Simulation summary

With TPSS, we obtain for ordered Ta0.25Nb0.75CoP (space group Pm) (at p = 9 GPa) a DOS within ~0.4 eV of EF of 0.676 states/eV per atom.

Calculations on In2Se3-tet on ZrS3 with r²SCAN+rVV10 yield a binding energy per unit area of 13.85 meV/Å², an interlayer distance d of 3.44 Å and an interface dipole Δ of 0.004 eV.

With HSE06+SOC, we obtain for AgBSe2 (space group C2/c) an electrical conductivity per relaxation time σ/τ of the undoped material in its most conductive direction at 900 K of 0.00011 ×10¹⁸ per Ω m s, a σ2/τ (undoped, 900 K) of 8.5e-05 ×10¹⁸ per Ω m s and an undoped electrical conductivity over relaxation time along the third principal axis at 900 K of 4.6e-05 ×10¹⁸ per Ω m s.

With r²SCAN with HSE06 band edges, we obtain for an O-site vacancy in Nb4SnBa6O18 (space group R-3m) (Wyckoff site 18h, x = 0.16, y = 0.84, z = 0.53, growth conditions giving the lowest defect formation energy) (remark: further charges may be stable) a formation energy in the +2 charge state with the Fermi level at the valence band maximum of -4.98 eV, a formation energy in the +1 charge state with the Fermi level at the valence band maximum of -1.43 eV and a formation energy in the 0 charge state with the Fermi level at the valence band maximum of 2.60 eV.